Simulation summary

Formula & Space group & Functional & Mean interband ε″ (800–2500 nm) \\
\hline
CaPtAl₆ & P4/mmm, #123 & DFT (r2SCAN) & 28 \\
ScZrC & P2₁/c, #14 & DFT (r2SCAN) & 23 \\
Sc2HfSe4 & Cmmm & DFT (r2SCAN) & 4.8 \\
Sc2Ru2Ga & P4/mbm & DFT (r2SCAN) & 30 \\
PdSb4 & P21/c & r²SCAN+rVV10 & 31 \\
HfPd₂Pt & I4/mmm, #139 & DFT (r2SCAN) & 19 \\
EuZrSe3 & Pnma & DFT (r2SCAN) & 3.3 \\
Ti2Ni3Zn & P4/mmm & DFT (r2SCAN) & 35 \\
ZrTaC & C2/m & DFT (r2SCAN) & 25 \\
Y₂Rh₅Ge₂Bi & P4/mbm, #127 & DFT (r2SCAN) & 29 \\
Ta2NbRu3 & Pmma & DFT (r2SCAN) & 41 \\
Mg₅NiAu₄ & P4/mmm, #123 & DFT (r2SCAN) & 35 \\
Ba3Pd2Al9 & Immm & DFT (r2SCAN) & 29 \\
Y₃CuAl₅ & P6̄2m, #189 & DFT (r2SCAN) & 30 \\
Ta3AlB8 & P6/mmm & DFT (r2SCAN) & 39 \\
Ti₂RuPt & Cmcm, #63 & DFT (r2SCAN) & 35 \\